Calculated properties

| Compound | Space group | Theory | Result |
|---|---|---|---|
| Zr$_6$GaTe$_2$ | P$\bar{6}$2m | r2SCAN | C11 181 GPa; C12 108 GPa; C13 75.5 GPa; C33 177 GPa; C44 58.6 GPa |
| NiAlCrO$_4$ | P4$_1$22 | r2SCAN+U | C11 367 GPa; C12 139 GPa; C13 160 GPa; C33 340 GPa; C44 111 GPa; C66 92.9 GPa |